Task: estimate the PBEsol result for Hg<sub>2</sub>IP (P3m1).
Answer: unit cell volume 109.0 Å³ and number of atoms in the cell 4

Task: estimate the rigid-ion Morse (force field) result for MgZnO2 (P4/mmm).
Answer: conventional cell volume 37.16 Å³ and number of formula units Z 1

Task: estimate the r2SCAN+U result for LiMn<sub>4</sub>O<sub>8</sub> (Cm).
Answer: unit cell volume (Z = 2) 273.5 Å³ and volume per atom 10.52 Å³

Q: What does r2SCAN give for CuNTeTh (P4/nmm)?
A: The conventional cell volume is 162.6 Å³, the number of atoms in the cell is 8 and the volume per atom is 20.32 Å³.

Task: estimate the PBEsol result for CaCu<sub>2</sub>O<sub>3</sub> (Cmmm).
Answer: unit cell volume 140.5 Å³, number of atoms in the cell 12 and volume per atom 11.71 Å³

Task: estimate the HSE06 result for RhFe7 (Fm-3m).
Answer: volume of the conventional unit cell (32 atoms) 416.0 Å³ and volume per atom 13.00 Å³

Q: What does HSE06 give for Ba2ZnN2 (I4/mmm)?
A: The unit-cell volume (Z = 2) is 224.9 Å³ and the volume per atom is 22.49 Å³.

Task: estimate the PBEsol result for CuHfO<sub>4</sub>Sr (I4mm).
Answer: volume of the unit cell 170.0 Å³ and number of atoms in the cell 14